DFT results

DFT-r2SCAN predicts that cubic CuV₂O₄ [Fd3̄m, no. 227] has a ΔHf of -2.16 eV atom⁻¹.
r2SCAN+U predicts that monoclinic FeNb₂O₆ [P2₁/c, no. 14] has a ΔHf of -2.67 eV atom⁻¹.
DFT-HSE06 gives monoclinic Ge₂H₂Cl₄ [P2₁/c, no. 14] (remark: doubtful: it includes the strain energy of another functional's geometry) a ΔHf of -0.60 eV atom⁻¹.
DFT-r2SCAN predicts that tetragonal SrRhPdSnSb [P4/nmm, no. 129] has a ΔHf of -0.78 eV atom⁻¹.
SevenNet-l3i5 (machine-learned potential) gives orthorhombic Pb₂SnSSe₂ [Imm2, no. 44] a ΔHf of -0.51 eV atom⁻¹.
DFT-r2SCAN predicts that Na2Rh4SiAs3 [P-4m2] (no spin) has a ΔHf of -0.55 eV atom⁻¹.
DFT-r2SCAN predicts that monoclinic Ag₂PoS₃ [Cc, no. 9] has a ΔHf of -0.10 eV atom⁻¹.
DFT (LDA) gives Be5Zr [P6/mmm] a ΔHf of -0.25 eV atom⁻¹.
r2SCAN+rVV10 predicts that Sr19In8N7 [Fm-3m] has a ΔHf of -0.70 eV atom⁻¹.
DFT-r2SCAN predicts that tetragonal V₃CrPt₁₂ [P4/mmm, no. 123] has a ΔHf of -0.49 eV atom⁻¹.
DFT-r2SCAN predicts that monoclinic Be₂InO₂(PO₄) [C2/c, no. 15] has a ΔHf of -2.46 eV atom⁻¹.
PET-OMat-S (machine-learned potential) predicts that orthorhombic ordered MgAl₁.₅In₁.₅ [C222, no. 21] has a ΔHf of 0.06 eV atom⁻¹.
DFT-PBEsol gives NaBiTi2O6 [C2/m] a ΔHf of -2.44 eV atom⁻¹.
r2SCAN+rVV10 gives triclinic C₁₄H₁₄N₂ [P1̄, no. 2] a ΔHf of 0.01 eV atom⁻¹.
rVV10 gives trigonal TlAgSe₂ [P3̄1m, no. 162] a ΔHf of 0.10 eV atom⁻¹.
DFT-r2SCAN gives trigonal Pt₃Zn₂Al [P3̄m1, no. 164] a ΔHf of -0.73 eV atom⁻¹.
WC predicts that hexagonal V₄AgAlC₂ [P6̄m2, no. 187] (remark: doubtful: it includes the strain energy of another functional's geometry) has a ΔHf of -0.44 eV atom⁻¹.
optB86b-vdW predicts that monoclinic Mg₄CdZnO₆ [C2/m, no. 12] (remark: doubtful: it includes the strain energy of another functional's geometry) has a ΔHf of -2.39 eV atom⁻¹.
DFT-PBEsol predicts that rhombohedral In₅Ga₃As₅Sb₃ [R3m, no. 160] has a ΔHf of -0.12 eV atom⁻¹.
MS-B86bl gives tetragonal ScCrO₄ [I4₁/amd, no. 141] (initialized in the I41/amd phase) (remark: doubtful: it includes the strain energy of another functional's geometry) a ΔHf of -2.35 eV atom⁻¹.
DFT-r2SCAN predicts that Ti2Fe3Pt3 [Pmmm] (remark: doubtful: it includes the strain energy of another functional's geometry) has a ΔHf of -0.58 eV atom⁻¹.
N12 gives monoclinic Ag₅Cu₃ [P2/m, no. 10] a ΔHf of 0.06 eV atom⁻¹.
DFT-r2SCAN gives trigonal Ba₃CaRe₂N₆ [P3̄m1, no. 164] a ΔHf of -0.98 eV atom⁻¹.
DFT-r2SCAN gives trigonal LaMgPd₂Ge₂ [P3̄m1, no. 164] a ΔHf of -0.82 eV atom⁻¹.
vdW-DF2 gives monoclinic GaAl₃As₂Bi₂ [Cm, no. 8] a ΔHf of -0.28 eV atom⁻¹.
DFT-r2SCAN gives cubic UN₂ [Fm3̄m, no. 225] a ΔHf of -1.56 eV atom⁻¹.
DFT (LDA) predicts that monoclinic NbPt [P2/m, no. 10] has a ΔHf of -0.70 eV atom⁻¹.
DFT-r2SCAN predicts that cubic Ac₂UNpN₆ [Fm3̄m, no. 225] has a ΔHf of -1.56 eV atom⁻¹.
r2SCAN+rVV10 gives monoclinic Rb₂CaCeS₄ [P2/m, no. 10] a ΔHf of -1.98 eV atom⁻¹.
SCAN predicts that cubic Nb₃Au [Pm3̄n, no. 223] (remark: doubtful: it includes the strain energy of another functional's geometry) has a ΔHf of -0.24 eV atom⁻¹.
optB88-vdW gives zircon-type CeVO₄ a ΔHf of -3.22 eV atom⁻¹.
PBE0 predicts that tetragonal Gd₂CuO₄ [I4/mmm, no. 139] has a ΔHf of -2.73 eV atom⁻¹.